First-principles data

LiBa4Mo2N7 (P2/c, no. 13) was studied in r2SCAN shifted to the HSE06 gap, where its onset of direct absorption at 1 per μm equals 3.11 eV, its calculated onset above band gap equals 0.27 eV, its onset of direct absorption at 10 per μm equals 3.34 eV, its direct absorption at 589 nm equals 0.00 per μm and its efficiency of an ideal solar cell 0.5 μm thick by direct absorption equals 3.5 %.